{"compound": "hexagonal Cr2Rh3Ir3", "space_group": "P-6m2, hexagonal", "method": "r2SCAN", "d ln M/d ln V": 2.73, "bulk modulus (K) [GPa]": 266}
{"compound": "Si-I", "system": "nitrogen–tin defect pair (N(Si)–Sn(Si))", "method": "HSE06", "remark": "shallow levels aren't counted", "upper limit of the stable charge-state range [e]": 1, "lowest stable charge state [e]": -1}